Simulation summary

- Re2Mo6WC9 (P-62m): r2SCAN, harmonic upper-to-lower edge frequency ratio of the lowest phonon band gap (r2SCAN, 1 if no gap) 1.43, zero-point energy (r2SCAN) 81.3 meV atom⁻¹, entropy of lattice vibrations at 298 K at the r2SCAN level 252 J/(mol K)
- Ti2Ni3Li4O9 (C2/m): harmonic phonons (r2SCAN, with PBEsol+U's Born charges) upper-to-lower edge frequency ratio of the lowest phonon band gap (r2SCAN, 1 if no gap) 1, zero-point energy (r2SCAN) 68.2 meV atom⁻¹, entropy of lattice vibrations at 298 K at the r2SCAN level 293 J/(mol K), harmonic phonon specific heat Cph at 298 K using the r2SCAN functional 344 J/(mol K), volumetric heat capacity at 298 K in the harmonic approximation (r2SCAN) 3.64 MJ/(m³·K)
- CdSnS (P21/m): r2SCAN+rVV10, harmonic upper-to-lower edge frequency ratio of the lowest phonon band gap (r2SCAN, 1 if no gap) 1.1, zero-point energy (r2SCAN) 21.0 meV atom⁻¹, entropy of lattice vibrations at 298 K at the r2SCAN level 138.6 J/(mol K)
- Cs2Nd2(SeO3)(TeO3)I4 (Pm): r2SCAN, harmonic upper-to-lower edge frequency ratio of the lowest phonon band gap (r2SCAN, 1 if no gap) 1.05, zero-point energy (r2SCAN) 40.8 meV atom⁻¹, entropy of lattice vibrations at 298 K at the r2SCAN level 638 J/(mol K)
- Tl3MnO4 (P63), element: Tl: harmonic phonons (r2SCAN+rVV10, with PBEsol+U's Born charges) upper-to-lower edge frequency ratio of the lowest phonon band gap (r2SCAN, 1 if no gap) 1.13, zero-point energy (r2SCAN) 46.4 meV atom⁻¹, entropy of lattice vibrations at 298 K at the r2SCAN level 289.6 J/(mol K), harmonic phonon specific heat Cph at 298 K using the r2SCAN functional 168.0 J/(mol K), average vibrational frequency of Tl (r2SCAN) 55 cm⁻¹, r²SCAN average force constant of thallium 51 N/m
- LaSI (Pbca): r2SCAN+rVV10, harmonic upper-to-lower edge frequency ratio of the lowest phonon band gap (r2SCAN, 1 if no gap) 1.12, zero-point energy (r2SCAN) 24.8 meV atom⁻¹, entropy of lattice vibrations at 298 K at the r2SCAN level 123.6 J/(mol K)
- CaAlO4B (Ccc2): r2SCAN, harmonic upper-to-lower edge frequency ratio of the lowest phonon band gap (r2SCAN, 1 if no gap) 1.09, zero-point energy (r2SCAN) 96.0 meV atom⁻¹, entropy of lattice vibrations at 298 K at the r2SCAN level 108.5 J/(mol K)
- Al2O5C (P-1): r2SCAN+rVV10, harmonic upper-to-lower edge frequency ratio of the lowest phonon band gap (r2SCAN, 1 if no gap) 1.02, zero-point energy (r2SCAN) 109.1 meV atom⁻¹, entropy of lattice vibrations at 298 K at the r2SCAN level 96.8 J/(mol K)
- LaCsTe2 (C2/m): r2SCAN+rVV10, harmonic upper-to-lower edge frequency ratio of the lowest phonon band gap (r2SCAN, 1 if no gap) 1, zero-point energy (r2SCAN) 15.1 meV atom⁻¹, entropy of lattice vibrations at 298 K at the r2SCAN level 203.6 J/(mol K)
- Zr3HfMgY2Li2N8 (P3m1): r2SCAN, harmonic upper-to-lower edge frequency ratio of the lowest phonon band gap (r2SCAN, 1 if no gap) 1, zero-point energy (r2SCAN) 66.8 meV atom⁻¹, entropy of lattice vibrations at 298 K at the r2SCAN level 299 J/(mol K)
- Nb3NiSi3 (C2/m): r2SCAN, harmonic upper-to-lower edge frequency ratio of the lowest phonon band gap (r2SCAN, 1 if no gap) 1.19, zero-point energy (r2SCAN) 48.7 meV atom⁻¹, entropy of lattice vibrations at 298 K at the r2SCAN level 165.2 J/(mol K)
- BiAgMg (F-43m): r2SCAN+rVV10, harmonic upper-to-lower edge frequency ratio of the lowest phonon band gap (r2SCAN, 1 if no gap) 1.23, zero-point energy (r2SCAN) 21.2 meV atom⁻¹, entropy of lattice vibrations at 298 K at the r2SCAN level 131.1 J/(mol K)
- ordered AgGa0.5Al0.5O2 (P-3m1): r2SCAN, harmonic upper-to-lower edge frequency ratio of the lowest phonon band gap (r2SCAN, 1 if no gap) 1, zero-point energy (r2SCAN) 66.2 meV atom⁻¹, entropy of lattice vibrations at 298 K at the r2SCAN level 79.2 J/(mol K)
- Co3P (P4/nmm): r2SCAN, harmonic upper-to-lower edge frequency ratio of the lowest phonon band gap (r2SCAN, 1 if no gap) 1.21, zero-point energy (r2SCAN) 49.2 meV atom⁻¹, entropy of lattice vibrations at 298 K at the r2SCAN level 90.4 J/(mol K), volumetric heat capacity at 298 K in the harmonic approximation (r2SCAN) 3.23 MJ/(m³·K)
- Zr6CO2 (P-31m): r2SCAN, harmonic upper-to-lower edge frequency ratio of the lowest phonon band gap (r2SCAN, 1 if no gap) 1.34, zero-point energy (r2SCAN) 45.8 meV atom⁻¹, entropy of lattice vibrations at 298 K at the r2SCAN level 234.0 J/(mol K)
- ReLi2Br6 (C2/m): harmonic phonons (r2SCAN+rVV10, with PBEsol+U's Born charges) upper-to-lower edge frequency ratio of the lowest phonon band gap (r2SCAN, 1 if no gap) 1.09, zero-point energy (r2SCAN) 27.3 meV atom⁻¹, entropy of lattice vibrations at 298 K at the r2SCAN level 346.5 J/(mol K), harmonic phonon specific heat Cph at 298 K using the r2SCAN functional 213.3 J/(mol K)
- Nb2Ba4O9 (P321): r2SCAN, harmonic upper-to-lower edge frequency ratio of the lowest phonon band gap (r2SCAN, 1 if no gap) 1.03, zero-point energy (r2SCAN) 53.1 meV atom⁻¹, entropy of lattice vibrations at 298 K at the r2SCAN level 393 J/(mol K)
- Li2Mo3S4 (P1): r2SCAN, harmonic upper-to-lower edge frequency ratio of the lowest phonon band gap (r2SCAN, 1 if no gap) 1.06, zero-point energy (r2SCAN) 49.2 meV atom⁻¹, entropy of lattice vibrations at 298 K at the r2SCAN level 204.3 J/(mol K)
- NiMgLi3O2F3 (P4/nmm): harmonic phonons (r2SCAN, with PBEsol+U's Born charges) upper-to-lower edge frequency ratio of the lowest phonon band gap (r2SCAN, 1 if no gap) 1, zero-point energy (r2SCAN) 62.7 meV atom⁻¹, entropy of lattice vibrations at 298 K at the r2SCAN level 175 J/(mol K), harmonic phonon specific heat Cph at 298 K using the r2SCAN functional 198 J/(mol K), volumetric heat capacity at 298 K in the harmonic approximation (r2SCAN) 3.84 MJ/(m³·K)
- TiSnF6 (P1): r2SCAN, harmonic upper-to-lower edge frequency ratio of the lowest phonon band gap (r2SCAN, 1 if no gap) 1.03, zero-point energy (r2SCAN) 48.9 meV atom⁻¹, entropy of lattice vibrations at 298 K at the r2SCAN level 228.8 J/(mol K)
- TlMn2S4 (P2/m): r2SCAN, harmonic upper-to-lower edge frequency ratio of the lowest phonon band gap (r2SCAN, 1 if no gap) 1, zero-point energy (r2SCAN) 33.3 meV atom⁻¹, entropy of lattice vibrations at 298 K at the r2SCAN level 246.4 J/(mol K)
- MoSi2-type PdTi2 (I4/mmm): r2SCAN, harmonic upper-to-lower edge frequency ratio of the lowest phonon band gap (r2SCAN, 1 if no gap) 1.1, zero-point energy (r2SCAN) 34.7 meV atom⁻¹, entropy of lattice vibrations at 298 K at the r2SCAN level 93.0 J/(mol K)
- Zn3BeO4 (I-42m): r2SCAN, harmonic upper-to-lower edge frequency ratio of the lowest phonon band gap (r2SCAN, 1 if no gap) 1.46, zero-point energy (r2SCAN) 72.2 meV atom⁻¹, entropy of lattice vibrations at 298 K at the r2SCAN level 144.0 J/(mol K)
- GaTa3N (Cmcm): r2SCAN, harmonic upper-to-lower edge frequency ratio of the lowest phonon band gap (r2SCAN, 1 if no gap) 1.15, zero-point energy (r2SCAN) 43.0 meV atom⁻¹, entropy of lattice vibrations at 298 K at the r2SCAN level 145.0 J/(mol K)
- Ag2GeS3 (Cmc21), element: Ag: r2SCAN, harmonic upper-to-lower edge frequency ratio of the lowest phonon band gap (r2SCAN, 1 if no gap) 1.15, zero-point energy (r2SCAN) 33.0 meV atom⁻¹, entropy of lattice vibrations at 298 K at the r2SCAN level 228.0 J/(mol K), average vibrational frequency of Ag (r2SCAN) 65 cm⁻¹, r²SCAN average force constant of silver 43 N/m, r2SCAN rms vibrational amplitude of Ag per Cartesian direction at 0 K 0.0596 Å; vs experiment: standard entropy = 239.1 J/(mol K) (298 K, EMF)
- GeTeSe (I212121): r2SCAN+rVV10, harmonic upper-to-lower edge frequency ratio of the lowest phonon band gap (r2SCAN, 1 if no gap) 1.29, zero-point energy (r2SCAN) 25.9 meV atom⁻¹, entropy of lattice vibrations at 298 K at the r2SCAN level 124.5 J/(mol K)
- rock-salt ScSe (Fm-3m), at: L: r2SCAN, harmonic upper-to-lower edge frequency ratio of the lowest phonon band gap (r2SCAN, 1 if no gap) 1, zero-point energy (r2SCAN) 28.6 meV atom⁻¹, entropy of lattice vibrations at 298 K at the r2SCAN level 70.6 J/(mol K), lowest phonon frequency at the L point (r2SCAN, negative values indicate imaginary modes) 38 cm⁻¹
- ZnBeSi2As4 (I-4): r2SCAN, harmonic upper-to-lower edge frequency ratio of the lowest phonon band gap (r2SCAN, 1 if no gap) 1.4, zero-point energy (r2SCAN) 47.8 meV atom⁻¹, entropy of lattice vibrations at 298 K at the r2SCAN level 207.2 J/(mol K)
- PtIr2Rb2Ge3 (Cmcm): r2SCAN, harmonic upper-to-lower edge frequency ratio of the lowest phonon band gap (r2SCAN, 1 if no gap) 1.27, zero-point energy (r2SCAN) 25.6 meV atom⁻¹, entropy of lattice vibrations at 298 K at the r2SCAN level 316.8 J/(mol K)
- Sr2Ge2Si (C2/m): r2SCAN, harmonic upper-to-lower edge frequency ratio of the lowest phonon band gap (r2SCAN, 1 if no gap) 1.08, zero-point energy (r2SCAN) 28.0 meV atom⁻¹, entropy of lattice vibrations at 298 K at the r2SCAN level 186.5 J/(mol K)
- AlLu (Pm-3m): r2SCAN, harmonic upper-to-lower edge frequency ratio of the lowest phonon band gap (r2SCAN, 1 if no gap) 1.84, zero-point energy (r2SCAN) 30.7 meV atom⁻¹, entropy of lattice vibrations at 298 K at the r2SCAN level 71.8 J/(mol K)
- cristobalite-type BAsO4: r2SCAN+rVV10, harmonic upper-to-lower edge frequency ratio of the lowest phonon band gap (r2SCAN, 1 if no gap) 1.25, zero-point energy (r2SCAN) 104.5 meV atom⁻¹, entropy of lattice vibrations at 298 K at the r2SCAN level 76.8 J/(mol K)